DFT results

rhombohedral La2Cu15Al2 (R-3m, no. 166) was studied in PBEsol, where its ω_log equals 12.2 meV, its clean-limit London penetration depth equals 68 nm, its clean-limit coherence length equals 384 nm and its electron–phonon coupling constant times mean square phonon energy equals 127 meV².
Within r²SCAN, orthorhombic La3Ir2Si3 (Cmcm, no. 63) is found to have an unscreened Drude plasma frequency ħω_p of 2.59 eV, a minimum principal-axis bare plasma energy ħω_p,min of 1.66 eV, a lowest plasmon energy of 14.66 eV, a solar absorptance at zero transmittance of 47 %, a daylight transmittance of a 10 nm film of 27 % and a width of the photon-energy range with hyperbolic dispersion of 0.00 eV.
cubic LiLuPtPb (F-43m, no. 216) was studied in r²SCAN, where its interband part of Im ε(ω) at a photon energy of 3 eV equals 15 and its interband part of Im ε(ω) at a photon energy of 5 eV equals 14.
Within r²SCAN, Hf15SiO32 (P1) is found to have a n(Hf 5d) per atom summed over filled states of 1.6, an occupied Hf 5d band center relative to the valence band maximum of -3.52 eV, a n(Si 3p) per atom summed over filled states of 0.8, an occupied Si 3p band center relative to the valence band maximum of -4.69 eV, a n(O 2p) per atom summed over filled states of 5.0 and an occupied O 2p band center relative to the valence band maximum of -2.54 eV.